First-principles data

[r²SCAN] CaNi2As2 (P-3m1): ⟨V_Bader⟩(Ca) = 13.5 Å3, ⟨V_Bader⟩(Ni) = 14.2 Å3, ⟨V_Bader⟩(As) = 23.7 Å3